First-principles data

According to r2SCAN+rVV10, K2TcI6 in #14 (temperature: 300 K) has a frequency ω at which the normalized cumulative κL reaches 50% of 16 cm-1 and a frequency ω at which the normalized cumulative κL reaches 90% of 101 cm-1.